Calculated properties

We ran r2SCAN on Ca₄MgCdNiS₇ (space group R3m) and found that its shear modulus is 42 GPa and its Young's modulus is 104 GPa.
When Cs₂In₂Sb₂I (space group Immm) is calculated with r²SCAN+rVV10, the shear modulus is 5 GPa and the Young's modulus is 14 GPa.
We ran r2SCAN on Hf₃ZrP₄ (space group P3m1) and found that its shear modulus is 88.9 GPa, its Young's modulus is 223 GPa, its Poisson ratio is 0.25, its density is 8.58 g/cm³, its hydrostatic bulk modulus is 149 GPa and its universal anisotropy index is 0.65.
We ran r²SCAN+rVV10 on CdI2-type hafnium(IV) telluride and found that its shear modulus is 21 GPa and its Young's modulus is 50 GPa.
When Ho₂Fe₃Si₅ (space group P4/mnc) is calculated with r2SCAN, the shear modulus is 108 GPa, the Young's modulus is 257 GPa, the Poisson ratio is 0.19, the density is 7.34 g/cm³, the hydrostatic bulk modulus is 137 GPa and the universal anisotropy index is 0.13.
When Zn₄P₆ON₁₂ (space group I4̄3m) is calculated with r2SCAN, the shear modulus is 91.2 GPa, the Young's modulus is 232 GPa, the Poisson ratio is 0.27, the density is 4.06 g/cm³, the hydrostatic bulk modulus is 169 GPa and the universal anisotropy index is 0.21.
We ran r²SCAN+rVV10 on elpasolite cesium sodium lanthanum bromide and found that its shear modulus is 10.0 GPa, its Young's modulus is 25.6 GPa, its Poisson ratio is 0.28, its density is 4.00 g/cm³, its hydrostatic bulk modulus is 19.3 GPa and its universal anisotropy index is 0.94. In the lab, Cs2NaLaBr6 (elpasolite) shows a density of 3.93 g/cm³ (single crystal, Ce-doped).
We ran r2SCAN on Pd₄AuB (space group C2/c) and found that its shear modulus is 47 GPa and its Young's modulus is 130 GPa.